With r2SCAN+rVV10, we obtain for BiSb (R3m, No. 160) a nearest-neighbour Bi–Sb distance of 3.00 angstrom.

With r2SCAN, we obtain for Bi₂O₅S (P1, No. 1) a nearest-neighbour S–O distance of 1.50 angstrom and a nearest-neighbour Bi–O distance of 2.16 angstrom.